Computed values

K$_{2}$SnGeBr$_{6}$ (No. 146) | r2SCAN+rVV10 | E_above_hull 42 meV/atom | atomisation energy per atom 3.03 eV atom⁻¹ | density 3.53 g/cc | heat of formation with spin-orbit effects included -1.195 eV atom⁻¹